Calculated properties

LuZrOs2 [No. 225] by r2SCAN -> E_f -0.5 eV/atom